Calculated properties

Compound & Symmetry & Case & Method & Result \\
\hline
Rb$_{2}$Ca$_{2}$SbBi & P4mm, #99 & - & r2SCAN meta-GGA & wavenumber of the lowest-lying optical phonon at the Brillouin zone centre (negative if imaginary) 44.68 cm-1; orientationally averaged electronic relative permittivity ε$_{r}$,∞ 5.735; directionally averaged long-wavelength refractive index 2.395 \\
ordered YHg$_{0.75}$Zn$_{0.25}$ & P4/mmm, #123 & P = 8 GPa & HISS & wavenumber of the lowest-lying optical phonon at the Brillouin zone centre (negative if imaginary) 52.67 cm-1 \\